DFT results

Crystal  Space group  Case  Method  Remark  ΔHf [eV per atom]
Sc2Cu2Ga  P4/mbm, #127  -  r²SCAN  -  -0.40
V3Rh5  Amm2, #38  -  optB86b-vdW  doubtful: it includes the strain energy of another functional's geometry  -0.37
SnAu2GeP4  I-42m, #121  -  PBEsol  -  -0.01
Y2AlSi2  Immm  -  LDA  -  -0.81
VMn2B4  Immm  -  r²SCAN  -  -0.63
LaNiCuSi  P63mc, #186  -  HSE06  doubtful: it includes the strain energy of another functional's geometry  -0.53
C4HN7O3  P21/c, #14  -  r2SCAN+rVV10  -  0.29
PdSe  P42/mbc, #135  -  AM05  -  -0.33
Cs5AuBr4  I4/mmm, #139  -  r2SCAN+rVV10  -  -1.66
Ga3WN5  P21, #4  -  r²SCAN  -  -0.49
Sr2La2CoRh  Amm2, #38  1 + 1 superlattice  PBEsol  -  -0.19
SnVS4  R3m, #160  -  HSE06+D3(BJ)  -  -0.62
C19H13IN2O2  P21  -  r2SCAN+rVV10  -  -0.08
Mg2CdBi2  P2/m, #10  -  r2SCAN+rVV10  -  -0.19
MgHf3P4  P2/c, #13  -  r²SCAN  -  -1.23
YNbAl4  F-43m, #216  -  PBEsol  -  -0.39
Rb2ZnO2  Ibam  -  r²SCAN  -  -1.42
NiRhB  C2/m, #12  -  r²SCAN  -  -0.27
Ta2RuAl3  P63/mmc  -  optB88-vdW  doubtful: it includes the strain energy of another functional's geometry  -0.38
GaSCl  Pmn21, #31  -  r2SCAN+rVV10  -  -1.10
Zr3B4  Immm, #71  -  r²SCAN  -  -0.88
CaV2O5  Cmcm, #63  -  HSE06  -  -2.83
Sc2Ni2Sn  Immm, #71  -  vdW-DF2  -  -0.52
YAgF4  Cmmm, #65  -  r²SCAN  -  -3.23